NaAgC₂ (P4/mmm) by PET-OMAD-S (machine-learned potential) => unit cell volume (Z = 1) 72.99 Å³
Na₄TlCl₅ (C2/m) by r2SCAN+rVV10 => unit cell volume (Z = 2) 475.4 Å³, volume per atom 23.77 Å³
Na₃MgF₅ (P6₃/mcm) by r2SCAN meta-GGA => unit cell volume (Z = 2) 207.2 Å³
Zn₂O(SO₄) (C2/m) by r2SCAN meta-GGA => unit cell volume 397.8 Å³, number of formula units Z 4, volume per atom 12.43 Å³